DFT results

1. beta-Si3N4: r2SCAN+rVV10 with independent particles and HSE06's gap, where absorption reaches 1 per μm (remark: by direct transitions alone, 0.78 eV above the indirect gap) threshold energy hν for an absorption coefficient of 1 per micron 6.56 eV
2. TiMgF6 [R-3]: r2SCAN with independent particles and HSE06's gap, where absorption reaches 1 per μm threshold energy hν for an absorption coefficient of 1 per micron 7.07 eV
3. CsGeBr2Cl [Cmcm]: r2SCAN+rVV10 with independent particles and HSE06's gap, where absorption reaches 1 per μm (remark: by direct transitions alone, 0.19 eV above the indirect gap) threshold energy hν for an absorption coefficient of 1 per micron 3.31 eV
4. SrP [P-62m]: r2SCAN+rVV10 with independent particles and r2SCAN+rVV10's gap, where absorption reaches 1 per μm (remark: by direct transitions alone, 0.72 eV above the indirect gap) threshold energy hν for an absorption coefficient of 1 per micron 1.45 eV